PBEsol+DMFT predicts that hexagonal As1 Fe1 Nb1 (P-62m) (remark: not the ground state) has a γ of 21.396 mJ/(mol K²).
PBEsol+DMFT predicts that rhombohedral Cu2 Se3 (R-3m) (keeping the Cu2Te3 lattice) has a γ of 6.610 mJ/(mol K²).
PBEsol+DMFT predicts that BaSrCu3O5 (Amm2) has a γ of 11.08 mJ/(mol K²).
PBEsol+DMFT predicts that rhombohedral titanium monofluoride (TiF) (R-3m) (biaxially strained by +1% in the (0001) plane) has a γ of 1.142 mJ/(mol K²).
PBEsol+DMFT predicts that Co5Ge (Cmmm) has a γ of 57.132 mJ/(mol K²).
PBEsol+DMFT predicts that tetragonal Ba1 Fe1 P2 W1 (I-4m2) has a γ of 30.410 mJ/(mol K²).
PBEsol+DMFT gives VCrMnGe (F-43m) (-3.6% uniaxial strain along [110]) a γ of 17.596 mJ/(mol K²).
PBEsol+DMFT predicts that hexagonal Mg1 Ni2 Te3 (P6_322) (biaxially strained by -1.6% in the (0001) plane) has a γ of 11.784 mJ/(mol K²).
PBEsol+DMFT gives hexagonal Hf1 Ni1 P1 (P-6m2) a γ of 4.221 mJ/(mol K²).
PBEsol+DMFT predicts that Co7Pt (Immm) has a γ of 144.96 mJ/(mol K²).
PBEsol+DMFT predicts that Ta2NiAl3 (P63/mmc) (at 10 GPa) has a γ of 4.152 mJ/(mol K²).
PBEsol+DMFT predicts that rhombohedral Mo3 N1 (R-3c) (keeping the Ti3N lattice) has a γ of 8.428 mJ/(mol K²).
PBEsol+DMFT predicts that VMn2Ge (P4/mmm) has a γ of 18.112 mJ/(mol K²).
PBEsol+DMFT predicts that Co4Ni6CuAg (I4/mmm) has a γ of 250.1 mJ/(mol K²).
PBEsol+DMFT gives tetragonal Co1 Ir9 Ru2 (P4/mmm) (pressure: 3 GPa) a γ of 28.49 mJ/(mol K²).
PBEsol+DMFT gives V2SiMoC4 (P3m1) a γ of 10.344 mJ/(mol K²).
PBEsol+DMFT gives rhombohedral C1 Se2 V2 (R-3m) (keeping the Nb2CSe2 lattice) a γ of 5.505 mJ/(mol K²).
PBEsol+DMFT gives Ni (Pm-3n) a γ of 21.54 mJ/(mol K²). Experiment gives Ni (Fm-3m) a Sommerfeld coefficient of 7.28 mJ/(mol K²) (low temperature).
PBEsol+DMFT predicts that tetragonal Ca1 Ga2 Pd1 Zn1 (I-4m2) has a γ of 5.485 mJ/(mol K²).
PBEsol+DMFT gives cubic Li1 Pd2 (Fd-3m) a γ of 3.816 mJ/(mol K²).
PBEsol+DMFT predicts that tetragonal Au1 Rh1 V1 Zn1 (I-4m2) has a γ of 53.64 mJ/(mol K²).
PBEsol+DMFT predicts that monoclinic Mo3 S4 Se2 (Cm) (keeping the Hf3S4Se2 lattice) has a γ of 32.751 mJ/(mol K²).
PBEsol+DMFT predicts that tetragonal Ba2 Nb1 O6 Ta1 (P4/mmm) (superlattice with a 1 + 1 repeat) has a γ of 10.24 mJ/(mol K²).
PBEsol+DMFT gives BaRh3Al2 (P6/mmm) (remark: doubtful: differences from other cells or methods may come from unequal k-meshes, smearings or other settings) a γ of 5.874 mJ/(mol K²).